Computed values

compound  symmetry  functional  result
AuSb2Te  R-3m  r2SCAN+rVV10  plasma energy ħω_p 8.86 eV; Fermi-surface rms average of v_F 12.6 ×10⁵ m/s; ρ_0λ product 8.20 ×10⁻¹⁶ Ω m²; ω_p,min 8.42 eV; Drude plasma energy (maximum over directions) 9.67 eV; electrical resistivity times electron mean free path (ρ·λ) for transport along the best axis 6.98 ×10⁻¹⁶ Ω m²
hexagonal In3Mg6La2  P-62m, hexagonal  r2SCAN  plasma energy ħω_p 2.91 eV; Fermi-surface rms average of v_F 4.09 ×10⁵ m/s; ρ_0λ product 25.1 ×10⁻¹⁶ Ω m²; ω_p,min 2.75 eV; Drude plasma energy (maximum over directions) 3.22 eV; electrical resistivity times electron mean free path (ρ·λ) for transport along the best axis 19.3 ×10⁻¹⁶ Ω m²
Ag8Zn3Ga2  C2/m  r2SCAN  plasma energy ħω_p 5.23 eV; Fermi-surface rms average of v_F 8.43 ×10⁵ m/s; ρ_0λ product 16.3 ×10⁻¹⁶ Ω m²; ω_p,min 4.93 eV; Drude plasma energy (maximum over directions) 5.68 eV; electrical resistivity times electron mean free path (ρ·λ) for transport along the best axis 14.3 ×10⁻¹⁶ Ω m²
V3AlC  Cmcm  r2SCAN  plasma energy ħω_p 2.52 eV; Fermi-surface rms average of v_F 2.64 ×10⁵ m/s; ρ_0λ product 22.5 ×10⁻¹⁶ Ω m²; ω_p,min 1.84 eV; Drude plasma energy (maximum over directions) 2.93 eV; electrical resistivity times electron mean free path (ρ·λ) for transport along the best axis 17.1 ×10⁻¹⁶ Ω m²
Sr2GaSn3  Cm  r2SCAN  plasma energy ħω_p 2.79 eV; Fermi-surface rms average of v_F 5.09 ×10⁵ m/s; ρ_0λ product 34.5 ×10⁻¹⁶ Ω m²; ω_p,min 1.22 eV; Drude plasma energy (maximum over directions) 3.68 eV; electrical resistivity times electron mean free path (ρ·λ) for transport along the best axis 20.7 ×10⁻¹⁶ Ω m²
Ba4AuSb2  R-3m  r2SCAN+rVV10  plasma energy ħω_p 1.86 eV; Fermi-surface rms average of v_F 3.00 ×10⁵ m/s; ρ_0λ product 46.1 ×10⁻¹⁶ Ω m²; ω_p,min 1.79 eV; Drude plasma energy (maximum over directions) 1.99 eV; electrical resistivity times electron mean free path (ρ·λ) for transport along the best axis 44.2 ×10⁻¹⁶ Ω m²
tetragonal CuPd3Y2Ge4  P-4m2, tetragonal  r2SCAN  plasma energy ħω_p 5.25 eV; Fermi-surface rms average of v_F 7.02 ×10⁵ m/s; ρ_0λ product 13.1 ×10⁻¹⁶ Ω m²; ω_p,min 4.76 eV; Drude plasma energy (maximum over directions) 5.48 eV; electrical resistivity times electron mean free path (ρ·λ) for transport along the best axis 11.9 ×10⁻¹⁶ Ω m²
cubic Fe3Ta  Fm-3m, cubic  r2SCAN  plasma energy ħω_p 5.34 eV; Fermi-surface rms average of v_F 4.95 ×10⁵ m/s; ρ_0λ product 8.95 ×10⁻¹⁶ Ω m²; degree of spin polarization of the current 34 %
monoclinic Zn3Mg5  C2/m, monoclinic  r2SCAN  plasma energy ħω_p 6.28 eV; Fermi-surface rms average of v_F 9.11 ×10⁵ m/s; ρ_0λ product 12.0 ×10⁻¹⁶ Ω m²; ω_p,min 5.97 eV; Drude plasma energy (maximum over directions) 6.79 eV; electrical resistivity times electron mean free path (ρ·λ) for transport along the best axis 10.6 ×10⁻¹⁶ Ω m²
monoclinic RhNiLa3  C2/m, monoclinic  r2SCAN  plasma energy ħω_p 2.74 eV; Fermi-surface rms average of v_F 3.11 ×10⁵ m/s; ρ_0λ product 21.6 ×10⁻¹⁶ Ω m²; ω_p,min 2.45 eV; Drude plasma energy (maximum over directions) 2.88 eV; electrical resistivity times electron mean free path (ρ·λ) for transport along the best axis 19.8 ×10⁻¹⁶ Ω m²
tetragonal Al4ScY3  P4/mmm, tetragonal  r2SCAN  plasma energy ħω_p 3.28 eV; Fermi-surface rms average of v_F 5.25 ×10⁵ m/s; ρ_0λ product 25.4 ×10⁻¹⁶ Ω m²; ω_p,min 2.68 eV; Drude plasma energy (maximum over directions) 3.55 eV; electrical resistivity times electron mean free path (ρ·λ) for transport along the best axis 22.1 ×10⁻¹⁶ Ω m²
tetragonal Hg3Ca4Sb  I4/mmm, tetragonal  r2SCAN  plasma energy ħω_p 3.71 eV; Fermi-surface rms average of v_F 6.73 ×10⁵ m/s; ρ_0λ product 27.2 ×10⁻¹⁶ Ω m²; ω_p,min 3.66 eV; Drude plasma energy (maximum over directions) 3.82 eV; electrical resistivity times electron mean free path (ρ·λ) for transport along the best axis 25.6 ×10⁻¹⁶ Ω m²